orthorhombic YTeI [No. 59] | r2SCAN+rVV10 | closest Y–I contact distance 3.03 Å | closest Y–Te contact distance 3.05 Å